{"compound": "orthorhombic CuIr5Sc6", "space_group": "Cmmm", "method": "r²SCAN", "DOS(EF) (with SOC) [per eV per atom]": 0.41, "E_coh (SOC) [eV/atom]": 5.97}